Calculated properties

rhombohedral Li4RhAg3 [No. 166] by r2SCAN -> volume 14 Å³/atom